Calculated properties

formula & space group & theory & result \\
\hline
Li$_3$Te$_2$ & P4mm & SCAN & unit cell volume 123.3 Å³; number of formula units Z 1; volume per atom 24.65 Å³ \\
Zn$_2$STe & R3m & Stillinger-Weber (force field) & unit cell volume (hexagonal axes) 291.4 Å³; number of atoms in the cell 12 \\
SnAlRe & I4mm & LDA & unit cell volume (Z = 2) 96.24 Å³ \\
Re$_2$MoB & Cmcm & PBEsol & unit cell volume (Z = 4) 198.4 Å³ \\
FeI2 & P-3m1 & rev-vdW-DF2 & unit cell volume 91.19 Å³; number of formula units Z 1 \\
CsLuO2 & R-3m & r2SCAN & unit cell volume (hexagonal axes, 12 atoms) 213.6 Å³ \\
SiI$_2$ & P$\bar{1}$ & r2SCAN+rVV10 & unit cell volume 229.6 Å³; number of formula units Z 2 \\
NaLiCeCl6 & P-31c & r2SCAN+rVV10 & unit cell volume 455.4 Å³; number of formula units Z 2 \\